Within r²SCAN, orthorhombic LiZnGe$_{3}$ (Pmc2$_{1}$) (temperature: 800, phases: both) is found to have an enthalpy of fusion at 800 K from ab initio molecular dynamics of 53.0 kJ/mol, a ΔV/V$_{s}$ (solid → liquid, 800 K, AIMD) of 2.1 %, a liquid density at 800 K from ab initio molecular dynamics of 4.73 g/cm^3, an electronic density of states at the Fermi level of the liquid at 800 K from ab initio molecular dynamics of 0.28 per eV and atom and a DFT-MD volume of the crystalline solid at 800 K of 19.97 Å³ per atom.